| Compound | Symmetry | Theory | Volume at 300 K with vibrations by a learned potential [Å³ per atom] |
|---|---|---|---|
| HfWAl | Imma | a learned potential, at 300 K with vibrations, on a structure that the potential relaxed and DFT didn't | 17.70 |
| SrOs4Sb12 | Im-3 | a learned potential, at 300 K with vibrations, on a structure that the potential relaxed and DFT didn't | 24.00 |
| DyPtGa | Pnma | a learned potential, at 300 K with vibrations, on a structure that the potential relaxed and DFT didn't | 19.25 |
| Li2RhBi | F-43m | a learned potential, at 300 K with vibrations, on a structure that the potential relaxed and DFT didn't | 16.25 |